First-principles data

Q: What does hybrid DFT (HSE06) give for Se on P's site in AgIn3P2Se2 (P-4m2)?
A: The (+/0) thermodynamic transition level above the valence band edge is 0.93 eV and the (+/0) thermodynamic transition level below the conduction band edge is 0.01 eV.

Task: estimate the DFT (r2SCAN) result for RuCo intermetallic (#51).
Answer: total magnetic moment per atom 0.7 μB per atom

Task: estimate the TM result for francium silver copper selenide (FrAgCu2Se2) (#12) (biaxial ε∥ = +2%, (010) plane).
Answer: volume per atom 31 A^3/atom

Task: estimate the HSEsol result for a neutral Cl vacancy in a sheet of AsSeCl (36-atom cell) (remark: doubtful).
Answer: IP 5.5 eV

Q: What does DFT (r2SCAN) give for Mn10Ge3Si3 (P-62m)?
A: The on-site magnetic moment m_Ge is -0.16 μ_B and the on-site magnetic moment m_Si is -0.19 μ_B.

Q: What does DFT (r2SCAN) give for the (01-12) surface of NiCu intermetallic (#166) (top layer 0.5 Cu (out of NiCu), then NiCu0.5 (out of NiCu) and NiCu)?
A: The isotropic part of the surface stress tensor (positive for tension) is 1.5 N/m.

Q: What does DFT (r2SCAN) give for Ir4CuAl5 (P4/mmm)?
A: The bulk modulus B is 223 GPa.

Task: estimate the DFT (r2SCAN) result for potassium hafnium oxide (K2Hf2O5) (#52).
Answer: r.m.s. amplitude of vibration of oxygen parallel to the a axis at 298 K 0.089 angstrom, rms displacement of O along the b axis at 298 K 0.087 angstrom and root-mean-square displacement of oxygen along the c axis at 298 K 0.088 angstrom

Q: What does hybrid DFT (HSE06) give for a complex of substitutional Sc on the Hf site and a F interstitial defect in monoclinic HfO2 (remark: Sc_Hf–F_i(0) can rearrange into a lower defect; the host may rearrange around Sc_Hf–F_i(0); Sc_Hf–F_i can rearrange into a lower defect; the host may rearrange around Sc_Hf(+1); F_i(+1) can rearrange into a lower defect; F_i can rearrange into a lower defect)?
A: The pair binding energy (Fermi level at the host's own trapped hole's level, positive means attraction) is 0.34 eV.

Q: What does PBEsol+U give for CoTiO3 (R-3)?
A: The vibrational frequency with the highest IR intensity is 505 cm⁻¹, the IR intensity of the most intense mode is 1882 km/mol, the total infrared intensity is 6135 km/mol and the frequency of the highest polar LO mode is 727 cm⁻¹.

Q: What does DFT (r2SCAN) give for calcium platinum oxide (Ca2PtO4) (#55) (at a temperature of 300 K)?
A: The phononic part of the thermal conductivity for heat flow along the crystallographic a axis is 8.4 W/(m K), the lattice thermal conductivity along the b axis is 11 W/(m K) and the lattice thermal conductivity along the c axis is 30 W/(m K).

Q: What does hybrid DFT (HSE06) give for a complex of substitutional Si on the Zr site and substitutional Y on the Zr site in baddeleyite (ZrO2) (remark: the host may rearrange around Si_Zr–Y_Zr(+1))?
A: The (+/0) thermodynamic transition level above the valence band edge is 0.55 eV and the (+/0) thermodynamic transition level below the conduction band edge is 4.66 eV.